DFT results

Q: What does DFT (r2SCAN) give for the cesium zirconium selenide Cs2Zr10Se15 (P321)?
A: The cell volume (27 atoms) is 706.3 Å³.

Task: estimate the DFT (PBE) result for Cr3Ge (Pm-3n).
Answer: cell volume (8 atoms) 96.24 Å³ and volume per atom 12.03 Å³

Q: What does BEEF-vdW give for cubic antiperovskite Sr3SiO (Pm-3m)?
A: The cell volume is 130.6 Å³ and the number of atoms in the cell is 5.

Task: estimate the DFT (r2SCAN) result for the potassium indium bismuth chloride K2InBiCl6 (R3).
Answer: cell volume (hexagonal axes) 1021 Å³ and number of atoms in the cell 30

Q: What does DFT (r2SCAN) give for the rubidium uranium niobium oxide RbUNbO6 (Imma)?
A: The cell volume is 625.3 Å³, the number of atoms in the cell is 36 and the volume per atom is 17.37 Å³.

Task: estimate the DFT (PBEsol) result for Ca3VN3 (Cmcm).
Answer: cell volume 433.8 Å³ and number of formula units Z 4

Task: estimate the PET-OMAD-S (machine-learned potential) result for GaCuSSe (Cc).
Answer: cell volume 316.7 Å³ and number of atoms in the cell 16

Q: What does HSE06+D3 give for the strontium silver copper telluride SrAgCuTe2 (Pnma)?
A: The cell volume (20 atoms) is 499.2 Å³ and the volume per atom is 24.96 Å³.